According to MACE-MPA-0 (machine-learned potential), Mn2Fe3Ni2 (I4mm) has an elastic constant C44 of 131.4 GPa, a Poisson's ratio (Hill average) of 0.266, a longitudinal speed of sound in a polycrystal of 5.719 km/s, a transverse speed of sound in a polycrystal of 3.231 km/s and an elastic Debye temperature of 477.9 K.

At the DFT-PBEsol level, MgTiN2 (R-3m) shows a lowest optical phonon at the zone centre (negative if imaginary) of 47.26 cm⁻¹, a mean lattice thermal conductivity at 300 K of 9.355 W/(m K), a lattice thermal conductivity across the c axis at 300 K of 10.53 W/(m K), a lattice thermal conductivity along the c axis at 300 K of 7.008 W/(m K) and a mean lattice thermal conductivity at 300 K with a single isotope of each element of 9.529 W/(m K).

At the DFT-r2SCAN level, Ru₆ScTi₅ (Immm) shows a resistivity times mean free path along worst axis of 18.5 ×10⁻¹⁶ Ω m².

According to r2SCAN with HSE06 band edges, antisite gallium on the niobium sublattice in GaNbO₆Sr₂ (I4/m) has a zero phonon line (electron capture at charge -1) of 3.78 eV, a relaxation energy (electron capture at charge -1) of 0.97 eV, a mean phonon energy (electron capture at charge -1) of 52 meV, a lower bound on the Huang Rhys factor (electron capture at charge -1) of 18.6, a classical barrier to nonradiative capture (electron capture at charge -1) of 2.02 eV and an emission peak if radiative (electron capture at charge -1) of 2.80 eV.

According to r2SCAN+U+rVV10, Br₂CoO₃Sb₂ (P1̄) has an electrons per atom (filled shells, Co 3d) of 7.2, a band centre from the valence band top (filled shells, Co 3d) of -3.07 eV, an electrons per atom (filled shells, Sb 5s) of 1.6, a band centre from the valence band top (filled shells, Sb 5s) of -6.63 eV, an electrons per atom (filled shells, Sb 5p) of 1.6 and a band centre from the valence band top (filled shells, Sb 5p) of -3.74 eV.

According to WC, MnS₆Ti₃ (R3̄) (remark: doubtful: it includes the strain energy of another functional's geometry) has a formation energy of -1.35 eV per atom.

According to DFT-HSE06, AlGeNb₂Si (Imm2) has a volume of 15.8 Å³ per atom.

According to DFT-r2SCAN, EuCoOSe (P63mc) has a magnetisation of 0.62 T and a spin polarisation at Fermi level of 100 %.

At the DFT-r2SCAN level, Co₃Sn₂Y (P6/mmm) shows a sizes of spin moments (with spin-orbit coupling, Co) of 1.43 μB.

At the r2SCAN+U level, Ni₂O₉W₂ (Cmc2₁) shows a density of 5.93 g/cm³ and an energy above competing phases of 222 meV/atom.

At the DFT-r2SCAN level, Ba₈Sr (Cmcm) shows a volume of 65.8 Å³ per atom.

According to DFT-HSE06, AlLi₄O₆Sb (C2) has a computed band gap of 6.01 eV.

According to DFT-PBEsol, In2GaAlSb4 (P3m1) has a lowest optical phonon at the zone centre (negative if imaginary) of 27.85 cm⁻¹.

According to RPA+ on HSE06's orbitals, H migration by the interstitial mechanism in Ge (diamond-cubic, charge -1) (remark: The program warned of gap_may_close) has a migration barrier (in all three dimensions) of 0.64 eV.

According to MS2, gamma'-molybdenum monocarbide (P6₃/mmc) has an elastic constant C33 of 487 GPa, an elastic constant C44 of 166 GPa and an elastic constant C66 of 172 GPa.

According to r2SCAN+U, Bi₂CdCoO₆ (P1) has an electrons per atom (filled shells, Bi 6s) of 1.4, a band centre from the valence band top (filled shells, Bi 6s) of -9.00 eV, an electrons per atom (filled shells, Bi 6p) of 1.2, a band centre from the valence band top (filled shells, Bi 6p) of -4.48 eV, an electrons per atom (filled shells, Cd 4d) of 9.9 and a band centre from the valence band top (filled shells, Cd 4d) of -7.37 eV.

According to r2SCAN + spin-orbit coupling, Al₂Co₆Hf₃ (Im3̄m) has a spin magnetisation of 0.33 T.

According to DFT-r2SCAN, BiCs₂O₈PW (Ibca) has an electrons per atom (filled shells, W 5d) of 3.2, a band centre from the valence band top (filled shells, W 5d) of -3.65 eV, an electrons per atom (filled shells, P 3p) of 1.0, a band centre from the valence band top (filled shells, P 3p) of -4.56 eV, an electrons per atom (filled shells, O 2p) of 5.0 and a band centre from the valence band top (filled shells, O 2p) of -2.27 eV.

According to SevenNet-0 (machine-learned potential), CuIr₂Mg₈Mn (P422) (remark: not the ground state) has a bulk modulus of 52 GPa.

According to vdW-DF-C09, MnNi₅Pt₂ (Cmmm) (using the MnFe₂Ni₅ cell parameters) has a density of states within about 0.2 eV of the Fermi level of 1.546 states/eV per atom, a spin polarisation near the Fermi level of -10.40 % and a largest spin moment on one atom of 2.683 μB.

According to DFT-r2SCAN, the (110) facet of B₄MgMn₂ (Immm) has a surface energy of 2.12 J/m².

At the DFT-r2SCAN level, CHfN₃Nb₃ (I4mm) shows a formation energy of -1.21 eV per atom.

According to DFT-HSE06, C₅Mn₄ (I4/m) has a volume of 9.5 Å³ per atom.

According to r2SCAN+rVV10, As₂O₈Te (P2₁/c) has a bulk modulus of 86 GPa.

At the r2SCAN+rVV10 level, O₆PbTi₂ (P3̄1m) shows a net magnetic moment of 0.00 μB per atom.

According to the RPA on a reaction (on r2SCAN's orbitals, with some energies from r2SCAN), Sr2HgPb (P4/mmm) (reaction: uptake_N2) (remark: from its rivals) has an energy given off on taking up N2 by the RPA of 0.27 eV per molecule.

At the LDA (VWN) level, Pd₃Sn (P6₃/mmc) (using the Ag₃Sn cell parameters) shows a density of states within about 0.2 eV of the Fermi level of 0.437 states/eV per atom.

At the r2SCAN + spin-orbit coupling level, electrons in ordered Ga₀.₂₅Al₀.₇₅N (Pm) shows a Seebeck coefficient at 600 K (doping 1e+18 per cm³) of -424 μV/K, a Seebeck coefficient at 600 K (doping 1e+19 per cm³) of -232 μV/K and a Seebeck coefficient at 600 K (doping 1e+20 per cm³) of -81 μV/K.

According to DFT-r2SCAN, AgCu₃ (C2/m) has a plasma frequency of 7.75 eV, a rms Fermi velocity of 10.5 ×10⁵ m/s, a resistivity times mean free path of 8.90 ×10⁻¹⁶ Ω m², a lowest plasma frequency of 7.49 eV, a highest plasma frequency of 7.92 eV and a resistivity times mean free path along best axis of 8.32 ×10⁻¹⁶ Ω m².

According to DFT-HSE06, Fe₄NiPt (Cmmm) has a density of states within about 0.2 eV of the Fermi level of 0.292 states/eV per atom, a spin polarisation near the Fermi level of -36.56 % and a largest spin moment on one atom of 3.297 μB.

At the r2SCAN + spin-orbit coupling level, Zr2Mn3Ni (R-3m) shows a magnetic anisotropy constant of -0.78 MJ/m³, a magnetic anisotropy energy of -0.12 meV per magnetic atom and a spin magnetisation of 0.89 T.

At the HSE06 + spin-orbit coupling level, electrons in rhombohedral silver bismuth selenide (R3̄m) shows a Seebeck coefficient at 300 K (doping 1e+18 per cm³) of -350 μV/K, a Seebeck coefficient at 300 K (doping 1e+19 per cm³) of -174 μV/K, a Seebeck coefficient at 300 K (doping 1e+20 per cm³) of -71 μV/K and a Seebeck coefficient at 300 K (doping 1e+21 per cm³) of -28 μV/K.